DFT results

Calculations on Ba2Mn3Sb2O2(001) surface (I4/mmm, tetragonal) (outermost layer half a layer of Ba, subsurface MnO2 and, on the other side, outermost layer half a layer of Ba, subsurface Sb) with r2SCAN yield a surface energy averaged over both terminations of 0.87 J m-2 and a mean tensile surface stress averaged over in-plane directions of 0.2 N/m.
Calculations on Ni5CoBr12 (C2/m, monoclinic) with r2SCAN+U+rVV10 yield an energy above hull (E_hull) of 0.0 meV atom⁻¹ and a mass density of 5.07 g cm⁻³.
With r2SCAN+D4, we obtain for BiAlO3 (Cm, monoclinic) an E_form of -2.32 eV atom⁻¹.
Calculations on Hf2GaN (R3m, rhombohedral) with r2SCAN yield an E_form of -1.19 eV atom⁻¹.
Calculations on zirconium trisulfide (P21/m, monoclinic) with r2SCAN+rVV10 yield a bulk-to-shear modulus ratio of 1.64, a longitudinal acoustic velocity of 4.57 km s⁻¹, a shear wave velocity of 2.65 km s⁻¹, an average sound velocity of 2.94 km s⁻¹, a characteristic Debye temperature Θ of 317 K and a minimal lattice thermal conductivity (k_min) of 0.72 W m⁻¹ K⁻¹.
Calculations on amorphous Si25Se60Te15 with r2SCAN+rVV10 (remark: a learned potential made the glass) yield a static dielectric constant of 7.72.
With HSE06, we obtain for substitutional Nb on the Sn site in BiSnSbO6 (P-31c, trigonal) a (+/0) thermodynamic transition level above the valence band edge of 2.78 eV, a (+/0) thermodynamic transition level below the conduction band edge of 0.67 eV, a (0/-) thermodynamic transition level above the valence band edge of 3.14 eV and a (0/-) thermodynamic transition level below the conduction band edge of 0.30 eV.
With r2SCAN, we obtain for Y2Rh6P (Fm-3m) a compression modulus of 183 GPa.
Calculations on a Sb antisite on the Co site in CoSbS3 (Pnma, orthorhombic) with r2SCAN with HSE06 band edges (remark: further charges may be stable) yield a (2+/+) thermodynamic transition level above the valence band edge of 0.59 eV and a (2+/+) thermodynamic transition level below the conduction band edge of 0.47 eV.
With HSE06, we obtain for Tl3OsF8 (P63mc, hexagonal) a calculated energy gap of 1.68 eV.
With r2SCAN, we obtain for ZnBe2Se3 (I-4m2, tetragonal) a clamped-ion permittivity ε∞ computed with the r2SCAN functional of 5.84.
Calculations on La4Pd5Pt2 (P2/m, monoclinic) with r2SCAN yield a reflectivity (450 nm) of 45 %, a reflectivity (550 nm) of 46 %, a reflectivity (633 nm) of 44 % and a reflectivity (650 nm) of 45 %.
With r2SCAN with the coupling to phonons, we obtain for ZrGeSi (C2/c, monoclinic) a linear specific heat coefficient γel (r2SCAN, incl. any SOC correction) of 3.19 mJ/(mol K²).
With r2SCAN with HSE06 band edges, we obtain for substitutional Li on the Be site in Be2SnSiAs4 (I-4, tetragonal) (Wyckoff 2c, x = 0, y = 0.5, z = 0.25, in the chemical potential limit that most favors the defect) an E_form (EF at midgap) of 0.35 eV.
With r2SCAN, we obtain for Zr6IrN (P-1, triclinic) (remark: metallic, and in good metals electrons carry most of the heat) a bulk-to-shear modulus ratio of 2.06, a longitudinal acoustic velocity of 5.09 km s⁻¹, a shear wave velocity of 2.77 km s⁻¹, an average sound velocity of 3.09 km s⁻¹, a characteristic Debye temperature Θ of 342 K and a minimal lattice thermal conductivity (k_min) of 0.82 W m⁻¹ K⁻¹.
Calculations on Nb3Ir4Zn (P4/mmm) with r2SCAN yield an average interband ε₂ between 800 and 2500 nm of 21.